Calculated properties

PbF<sub>4</sub> [I4/mmm]; DFT-LDA; unit-cell volume (Z = 2): 137.8 Å³
Mo<sub>3</sub>Nb<sub>2</sub>HfN<sub>6</sub> [P-62m]; PET-OMat-S (machine-learned potential); unit-cell volume (Z = 1): 128.8 Å³
Sc2BiAs [R-3m]; r2SCAN+rVV10; unit-cell volume (hexagonal axes, Z = 3): 280.0 Å³; volume per atom: 23.33 Å³
AuLiCs<sub>2</sub>S<sub>2</sub> [Cccm]; r2SCAN+rVV10; unit-cell volume: 705.4 Å³; number of formula units Z: 4
β-Mg<sub>24</sub>Y<sub>5</sub>; r2SCAN meta-GGA; unit-cell volume (58 atoms): 1419 Å³
ordered InTe<sub>0.5</sub>Se<sub>0.5</sub> [P4/mmm]; DFT-LDA; unit-cell volume (4 atoms): 99.17 Å³
4H-NbSe2 [P-6m2]; r2SCAN+D3(BJ); unit-cell volume: 262.4 Å³; number of atoms in the cell: 12
monoclinic NaSbS<sub>2</sub>; r2SCAN-L; unit-cell volume (Z = 4): 386.9 Å³; volume per atom: 24.18 Å³
SrTiTa2S6 [No. 162]; r2SCAN meta-GGA; unit-cell volume (10 atoms): 224.4 Å³; volume per atom: 22.44 Å³
CuY [Pm-3m]; r2SCAN meta-GGA; unit-cell volume (2 atoms): 41.52 Å³; volume per atom: 20.76 Å³
ErAu2 [I4/mmm]; AM05; unit-cell volume: 117.8 Å³; number of atoms in the cell: 6; volume per atom: 19.64 Å³
SnZn<sub>5</sub>CaLi<sub>5</sub> [Cm]; AM05; unit-cell volume: 399.2 Å³; number of atoms in the cell: 24; volume per atom: 16.63 Å³
L12 Al<sub>3</sub>Li; BLYP; unit-cell volume: 68.12 Å³; number of formula units Z: 1
AuAsS<sub>4</sub> [C2/c]; HSE06 hybrid DFT; unit-cell volume: 599.3 Å³; number of formula units Z: 4
SnSiGe<sub>2</sub> [R3m]; MS2; unit-cell volume (hexagonal axes): 297.9 Å³; number of formula units Z: 3; volume per atom: 24.82 Å³
ZrYN<sub>2</sub> [P4/mmm]; MACE-MPA-0 (machine-learned potential); unit-cell volume (4 atoms): 53.34 Å³
Pd<sub>2</sub>Mg<sub>2</sub>Sr [I4/mmm]; r2SCAN meta-GGA; unit-cell volume (10 atoms): 220.9 Å³; volume per atom: 22.09 Å³
Al<sub>2</sub>CrHf<sub>3</sub>C<sub>2</sub> [P3m1]; DFT (PBEsol); unit-cell volume: 119.0 Å³; number of formula units Z: 1
WN [P6<sub>3</sub>mc]; r2SCAN meta-GGA; unit-cell volume (4 atoms): 46.73 Å³
Cd4Zn2STe5 [P3m1]; DFT (PBEsol); unit-cell volume (Z = 1): 366.0 Å³; volume per atom: 30.50 Å³
TaSi<sub>4</sub>C<sub>5</sub> [R3m]; GFN1-xTB (tight binding); unit-cell volume (hexagonal axes, 30 atoms): 353.3 Å³; volume per atom: 11.78 Å³
WC-type MoP; DFT (PBEsol); unit-cell volume: 28.29 Å³; number of atoms in the cell: 2
GaIn<sub>5</sub>Sb<sub>6</sub> [C222]; MACE-MPA-0 (machine-learned potential); unit-cell volume (24 atoms): 839.0 Å³; volume per atom: 34.96 Å³
CoSb2O6 [P42/mnm]; r2SCAN meta-GGA; unit-cell volume (18 atoms): 202.7 Å³; volume per atom: 11.26 Å³